sodium aluminum hydroxycarbonate in Imma, no. 74, at T = 300 K by r2SCAN → lattice thermal conductivity along the a axis within a single 100 nm grain 5.9 W/m-K, lattice contribution to the thermal conductivity along b within one grain of size 100 nm 1.9 W/m-K, c-axis κ_ph within one 100 nm crystallite 1.6 W/m-K
YbAl₂C₂ in P3̄m1, no. 164 by r2SCAN → magnetic moment on the ytterbium atom 0.18 Bohr magnetons